r²SCAN run on ThAlSi2 (No. 164) finished: volume of the unit cell (8 atoms) = 166.8 Å³, volume per atom = 20.85 Å³
SevenNet-l3i5 (machine-learned potential) run on PbO2 (No. 141) finished: volume of the unit cell = 201.5 Å³, number of formula units Z = 4